DFT results

1. pyrochlore La$_2$Ti$_2$O$_7$ [Fd-3m]: CHGNet 0.3.0 (machine-learned potential) unit cell volume (88 atoms) 1152 Å³
2. Au2S3 [Fdd2]: MACE-MPA-0 (machine-learned potential) cell volume 893.4 Å³, number of formula units Z 8
3. tetragonal CdHgZn$_2$S$_4$ [P-42m]: LDA cell volume V 171.6 Å³, number of formula units Z 1
4. monoclinic InGa$_2$Al$_2$AsSb$_4$ [C2]: r2SCAN volume of the conventional unit cell 1156 Å³, number of formula units Z 4, volume per atom 28.90 Å³
5. monoclinic Ag$_2$CrFeO$_4$ [C2]: PBE+U unit-cell volume 609.6 Å³, number of atoms in the cell 48
6. CaAg2SiTe4 [I-42m]: PET-OMat-S+D3(BJ) (machine-learned potential) (remark: doubtful: it relaxed to a cell whose proportions differ from the given one's by over 8%) conventional cell volume (16 atoms) 504.9 Å³, volume per atom 31.56 Å³
7. LaRuIn [P-62m]: PBEsol unit cell volume (Z = 3) 199.5 Å³
8. triclinic (BrCl)(Cl$_2$)(ICl$_3$) [P1]: rev-vdW-DF2 conventional cell volume (Z = 1) 237.0 Å³, volume per atom 29.63 Å³
9. triclinic Li$_{10}$Fe$_9$O$_{19}$ [P-1]: r2SCAN+U cell volume V 340.5 Å³, number of formula units Z 1
10. tetragonal BaSr$_2$Ca$_3$ [P4/mmm]: r2SCAN+SOC volume of the unit cell 307.1 Å³, number of formula units Z 1
11. ScPd5S [P4/mmm]: SevenNet-l3i5 (machine-learned potential) unit-cell volume (Z = 1) 112.5 Å³, volume per atom 16.07 Å³
12. Hf3NbC2N2 [Cm]: PBE conventional cell volume (Z = 2) 189.5 Å³, volume per atom 11.85 Å³
13. rhombohedral AgCu$_2$Al$_2$ [R3m]: EAM (force field) cell volume V (hexagonal axes) 225.1 Å³, number of formula units Z 3, volume per atom 15.01 Å³
14. hexagonal KPt$_2$In$_6$Ga$_3$ [P6/mmm]: r2SCAN conventional cell volume (Z = 1) 274.0 Å³
15. orthorhombic MgTeO$_3$ [Pnma]: PBE cell volume V (Z = 4) 249.4 Å³
16. trigonal CsCdGaCl$_6$ [P312]: MACE-MPA-0+D3(BJ) (machine-learned potential) unit cell volume (Z = 1) 289.5 Å³
17. Sc2Mn3Si [P63/mmc]: r2SCAN unit-cell volume (Z = 2) 193.4 Å³
18. hexagonal ZnMg$_3$ [P6$_3$/mmc]: LDA unit-cell volume 147.4 Å³, number of atoms in the cell 8
19. monoclinic Ga$_2$Al$_2$NP$_3$ [Cm]: PBE volume of the unit cell (32 atoms) 573.6 Å³, volume per atom 17.92 Å³
20. Ti11V13O54 [P-1]: r2SCAN+U conventional cell volume (Z = 1) 1437 Å³, volume per atom 18.42 Å³
21. rhombohedral LaAc$_3$Te$_6$ [R-3c]: r2SCAN+rVV10 unit-cell volume (hexagonal axes) 2203 Å³, number of formula units Z 6
22. monoclinic ZnZrTa$_2$O$_8$ [P2]: r2SCAN conventional cell volume (Z = 1) 139.9 Å³
23. tetragonal InB$_4$N$_5$ [I-4m2]: GFN1-xTB (tight binding) unit cell volume 158.2 Å³, number of formula units Z 2
24. GdNi4P2 [P42/mnm]: r2SCAN unit-cell volume (14 atoms) 180.0 Å³, volume per atom 12.86 Å³